DFT (r2SCAN) gives neutral V_{Si} in beta-Y2Si2O7 (C2/m, No. 12) (Si-rich conditions) a change of net moment of 0.0 μB. r²SCAN+U gives a neutral V vacancy in Ni2V2O7 (P21/c) (site 4e at 0.36 0.74 0.03, V-rich) a change of net moment of 1 μB. r²SCAN+rVV10 predicts that neutral V_{Ba} in BaSnS2 (P21/c, No. 14) (Ba-rich conditions) has a change of net moment of 0.0 μB. r²SCAN+U predicts that a neutral Ca vacancy in CaV4O9 (P4/n) (Ca-rich) has a change of net moment of 0.0 μB. DFT (r2SCAN) gives neutral V_{W} in KLiWO4·H2O (Pbca, No. 61) (W-rich conditions) a change of net moment of 0.0 μB. DFT (r2SCAN) predicts that neutral V_{Ge} in MgCdGe2P4 (I-4, No. 82) (2b lattice site, (x, y, z) = (0, 0, 0.5), Ge-rich chemical potential limit) (remark: ends as P on Ge's site beside a vacancy of P) has a change of net moment of 0.0 μB. DFT (r2SCAN) gives a neutral Mo vacancy in scheelite-type SrMoO4 (I41/a) (Mo-rich) a change of net moment of 0.0 μB. DFT (r2SCAN) predicts that neutral v_{Mg} in columbite-type MgV2O6 (Mg-rich conditions) has a change of net moment of 0.0 μB. r²SCAN+U predicts that a neutral O vacancy in SrCr2O4 (Pmmn) (site 4e at 0.25 0.58 0.17, O-rich) has a change of net moment of 0.0 μB. DFT (r2SCAN) predicts that neutral V_{Zn} in Zn3Sb4O6F6 (I-43m, No. 217) (Zn-rich conditions) has a change of net moment of 0.0 μB. DFT (r2SCAN) predicts that neutral V_{Si} in Zn2Si2As3P (C2, No. 5) (Si-rich conditions) (remark: ends as As on Si's site beside a vacancy of As) has a change of net moment of 0.0 μB.